Computed values

| Crystal | Space group | Case | Theory | Remark | Result |
|---|---|---|---|---|---|
| TlAlSi2O6 | I41/a | temperature: 300 | Boltzmann equation in r2SCAN | - | mean width of the phonons, as a share of their frequency, in r2SCAN at 300 K 8.3 % |
| Mn14FeGa | Cmmm | - | r2SCAN | - | field gradient Vzz (Fe) 1.16 ×10²¹ V/m²; field gradient's asymmetry (Fe) 0.23; field gradient Vzz (Ga) 0.95 ×10²¹ V/m²; field gradient's asymmetry (Ga) 0.01; quadrupole coupling size (Ga) 3.94 MHz; highest NQR line (Ga) 1.97 MHz |
| scheelite-type CaSeO4 | - | - | LDA | - | volume 11.8 Å³ per atom |
| Sc2Pd2O7 | Fd-3m, cubic | - | HSE06 | - | theoretical least direct gap 3.07 eV; theoretical band gap with spin-orbit coupling 3.06 eV |
| ordered InAs0.25P0.75 | Amm2, orthorhombic | - | r2SCAN+rVV10 | - | theoretical least direct gap 0.77 eV |
| W4Rb4O13 | P4/mmm, tetragonal | - | r2SCAN | - | net moment 0.00 μB per atom |
| HfO2(101) (tetragonal zirconia structure) with a Hf(0001) overlayer | - | - | r2SCAN+rVV10 | this method failed a lab check: a work of adhesion's change between two substrates | work of separation 2.28 J/m²; work of adhesion (at most twice the metal's surface energy) 2.28 J/m²; contact angle 86.9 degrees |
| ScNiGe | Pnma | - | r2SCAN+rVV10 | - | density 6.40 g/cm³; energy above competing phases -59 meV/atom; cohesive energy 5.26 eV/atom; states at Fermi level 0.43 per eV per atom |
| ZrGaBiO5 | C2/c, monoclinic | - | r2SCAN shifted to the HSE06 gap | - | onset of direct absorption at 1 per μm 3.73 eV; theoretical onset above band gap 0.61 eV; onset of direct absorption at 10 per μm 4.13 eV; direct absorption at 589 nm 0.00 per μm; efficiency of an ideal solar cell 0.5 μm thick by direct absorption 0.9 % |
| monoclinic K2TeCl6 | - | - | r2SCAN+rVV10 | - | vibrational free energy (50 K) 23 meV/atom; vibrational free energy (100 K) 17 meV/atom; vibrational free energy (298 K) -47 meV/atom; vibrational free energy (600 K) -206 meV/atom; vibrational free energy (1000 K) -476 meV/atom |
| RuPdZnGa | F-43m | - | r2SCAN+rVV10 | - | energy of formation -0.43 eV per atom |
| SnIn2O5 | Cmcm, orthorhombic | absolute temperature 300 K | r2SCAN | - | frequency below which heat is carried in 100 nm grains (50%) 82 cm-1; frequency below which heat is carried in 100 nm grains (90%) 221 cm-1 |
| ordered Ga0.25Al0.75Sb | P-43m, cubic | vacant Al site | r2SCAN+rVV10 with HSE06 band edges | - | transition level above valence band (-2/-3) 0.81 eV; transition level below conduction band (-2/-3) 0.31 eV |
| C8H5ClAs4 | P-1, triclinic | - | PET-OMat-S+D3(BJ) (machine-learned potential) | doubtful: it relaxed to a cell whose proportions differ from the given one's by over 8% | lowest optical phonon at the zone centre (negative if imaginary) 31.59 cm⁻¹ |
| MnCr4V3 | P4/mmm, tetragonal | - | r2SCAN | - | interband ε2 (0.5 eV) 56; interband ε2 (0.75 eV) 33; interband ε2 (1 eV) 26; interband ε2 (1.25 eV) 18; interband ε2 (1.5 eV) 16; interband ε2 (2 eV) 26 |
| SnPd2S12 | P1, triclinic | - | the RPA on formation and cohesion (on r2SCAN's orbitals) | - | cohesive energy by the RPA 3.05 eV per atom |
| Sn2Au8Cu | Immm, orthorhombic | - | r2SCAN | - | permittivity at 633 nm (ε1) -16; permittivity at 633 nm (ε2) 16 |
| TiBa3P3 | Cmce, orthorhombic | - | r2SCAN | - | mean field temperature 287 K; Curie Weiss temperature 287 K; magnon bandwidth 400 meV |
| Ra(BF4)2 | C2/m | - | r2SCAN | - | electron density of states mass 0.58 m_e; effective density of conduction states at 300 K 1.1e+19 per cm³; distance to the next conduction band 1.07 eV; hole mass 17 m_e; hole density of states mass 17 m_e; effective density of valence states at 300 K 1.8e+21 per cm³ |
| In5Pt2Ca4 | P2/m, monoclinic | - | r2SCAN | - | states at the Fermi level 0.47 per eV per atom |
| La4GeTe2Se | P2/m, monoclinic | - | r2SCAN+rVV10 | - | permittivity at 633 nm (ε1) 4.5; permittivity at 633 nm (ε2) 6.1 |
| Ir3CoBa2O12 | C2/m, monoclinic | - | r2SCAN+U | - | log moment slope with log volume 2.75; hydrostatic bulk modulus 116 GPa |
| (10-12) ordered CdTe0.5Se0.5 surface | P3m1, trigonal | top layer a half layer of Cd, then Te, from the bulk band edges | r2SCAN+rVV10 | - | surface ionization energy 5.54 eV |
| GaScMnS4 | Imma, orthorhombic | - | r2SCAN | - | net moment 0.00 μB per atom |
| Si2Se | Cmcm, orthorhombic | interstitial Br atom | r2SCAN+rVV10, against HSE06's band edges | - | defect's donor level, below the conduction-band bottom 0.12 eV; defect's acceptor level, above the valence-band top 0.48 eV; defect's deepest level, from the nearer band edge 0.12 eV |
| In2SrSe4 | Cccm, orthorhombic | - | r2SCAN and r2SCAN+rVV10 | - | electronic permittivity 6.13; ionic permittivity 4.63; refractive index 2.48; birefringence 0.365; reflectance below the gap 0.180; electronic polarisability 30.6 Å³ per formula unit |
| Sn3GaCu4Sr2 | P-4m2, tetragonal | - | r2SCAN | - | volume 21.2 Å³ per atom |
| Sn3La7C2 | Cmmm, orthorhombic | - | r2SCAN | - | nearest neighbours (La–C) 2.49 Å; nearest neighbours (La–Sn) 3.37 Å |
| (010) SnAu2SrS4 surface | I222, orthorhombic | top layer AuS2, then SrSn | r2SCAN+rVV10 | - | theoretical gap at face 1.05 eV |
| Au2Se4O11 | C2/c, monoclinic | - | r2SCAN | - | elastic constant (C46) -4.4 GPa |
| junction between Sr0.5Pb0.5Zr0.25Ti0.75O3 and CaZr0.25Sn0.75O3, strained to Sr0.5Pb0.5Zr0.25Ti0.75O3 (001) | - | - | a dielectric-dependent hybrid with spin–orbit coupling | this method failed a lab check: barrier for electrons | electron barrier from the first layer into the second 1.295 eV |
| Li4BaBiSb | P2/m | - | PBEsol | - | theoretical band gap 0.36 eV |